crystal & symmetry & method & result \\
\hline
GaVTi₂C & P4/mmm, no. 123 & r2SCAN & energy above hull 70 meV/atom; cohesive energy 5.53 eV/atom; states at Fermi level 0.26 per eV per atom; unenhanced Sommerfeld coefficient 3.10 mJ/(mol K²); density 5.52 g/cm³ \\
Tl₂Cs₃Br₇ & I4/mmm, no. 139 & r2SCAN+rVV10 & energy above hull 33 meV/atom; cohesive energy 2.85 eV/atom; states at Fermi level 0.18 per eV per atom; unenhanced Sommerfeld coefficient 5.2 mJ/(mol K²); density 4.77 g/cm³; formation energy with spin-orbit coupling -1.377 eV/atom \\
Ga₄IrRh₃Ca₂ & P4̄m2, no. 115 & r2SCAN & energy above hull 16 meV/atom; cohesive energy 4.63 eV/atom; states at Fermi level 0.33 per eV per atom; unenhanced Sommerfeld coefficient 7.8 mJ/(mol K²); density 7.89 g/cm³; formation energy with spin-orbit coupling -0.727 eV/atom \\
Sc6C2Bi3 & I4/mmm & r2SCAN & energy above hull 45 meV/atom; cohesive energy 4.97 eV/atom; states at Fermi level 0.37 per eV per atom; unenhanced Sommerfeld coefficient 9.5 mJ/(mol K²); density 6.37 g/cm³; formation energy with spin-orbit coupling -0.747 eV/atom \\